* V3GeCN [P-3m1, trigonal]: r2SCAN E_hull 74 meV per atom, cohesive energy of the solid 5.78 eV atom⁻¹, N(E_F) 0.59 per eV per atom, bare Sommerfeld coefficient 8.40 mJ/(mol K²), mass per unit volume 6.37 g cm⁻³